First-principles data

compound  space group  system  theory  remark  result
BaHg2O2Cl2  P4/mbm  -  DFT-r2SCAN  -  band gap pressure coefficient -2.7 meV/GPa; calculated ∂Eg/∂(ln V) 0.13 eV; calculated V(∂Eg^dir/∂V) -0.24 eV; bulk modulus under hydrostatic loading 48.8 GPa
LiGaI4  P21/c  -  r²SCAN shifted to the HSE06 gap+SOC  -  refractive index along the b axis at 589 nm 2.12; refractive index (589 nm, 37° from c) 2.16; refractive index for 589 nm light polarised at an angle of 40° to the a-axis 2.19
MnNi2Ga3  P4/mmm  -  DFT-r2SCAN  -  elastic constant C11 181 GPa; elastic constant C12 114 GPa; elastic constant C13 121 GPa; elastic constant C33 165 GPa; elastic constant C44 90.9 GPa; elastic constant C66 87.0 GPa
P-31m Ta2N(11-2-1) on F-43m InP(110)  -  -  r²SCAN+rVV10 with HSE06 band edges  this method failed a lab check: a barrier's change between two metals on one substrate  barrier height ΦBn 0.260 eV; barrier height ΦBp 1.12 eV
YBiS  P4/nmm  -  r²SCAN+rVV10  -  color coordinate L* 71; CIELAB a* (+ red, − green) 18; CIE 1976 b* coordinate 12; C*ab 21
anti-PbCl2-type Cs2Se  -  -  r²SCAN+rVV10  -  me* (DOS) 0.30 mₑ; effective density of states in the conduction band at 300 K 4.2e+18 per cm³; ΔE to next CB 0.32 eV; mh* 2.3 mₑ; effective hole mass for density of states calculations 3.8 mₑ; effective density of states in the valence band at 300 K 1.9e+20 per cm³
Bi2WO6  Pca2_1  vanadium on the W site  the study of a defect (r²SCAN, against HSE06's band edges)  -  ΔEf of the defect at midgap under optimal growth conditions for its formation 0.49 eV
MgCd2HgTe4  P3m1  -  TM  -  ΔHf -0.39 eV/atom